DFT results

Compound	Symmetry	Method	Result
ULi2Cs2S4	C2/m, #12	r2SCAN+rVV10	normalized first moment of the occupied S 3p projected density of states about the VBM -2.86 eV
CeHTe	P-6m2, #187	DFT-r2SCAN	normalized first moment of the occupied Te 5s projected density of states about the VBM -11.03 eV; 5p-projected electron count per Te site in the occupied bands 4.4; normalized first moment of the occupied Te 5p projected density of states about the VBM -2.58 eV
InNa2K3Br6	C2/m, #12	r2SCAN+rVV10	normalized first moment of the occupied Br 4p projected density of states about the VBM -2.22 eV
Cs2NaYSb2	Ibam	r2SCAN+rVV10	normalized first moment of the occupied Sb 5p projected density of states about the VBM -0.98 eV
Ba4Cr2NbS9	P321	DFT-r2SCAN	normalized first moment of the occupied S 3p projected density of states about the VBM -3.39 eV
stannite SnBeCu2S4	-	DFT-r2SCAN	normalized first moment of the occupied S 3p projected density of states about the VBM -4.36 eV
PaCs3S8	I-42m, #121	r2SCAN+rVV10	normalized first moment of the occupied S 3p projected density of states about the VBM -2.69 eV